Task: estimate the DFT-r2SCAN result for tetragonal Mg2B24C (P-4n2, No. 118) (at 600 K).
Answer: κL along a in a single 100 nm grain 4.3 W m-1 K-1, lattice thermal conductivity κL of an individual 100 nm crystallite along the b axis 4.3 W m-1 K-1 and c-axis κph within one 100 nm crystallite 6.5 W m-1 K-1

Task: estimate the r²SCAN+U result for triclinic NiSeO2 (P1, No. 1) (at 300 K).
Answer: κL along a in a single 100 nm grain 2.5 W m-1 K-1, lattice thermal conductivity κL of an individual 100 nm crystallite along the b axis 1.8 W m-1 K-1 and c-axis κph within one 100 nm crystallite 2.7 W m-1 K-1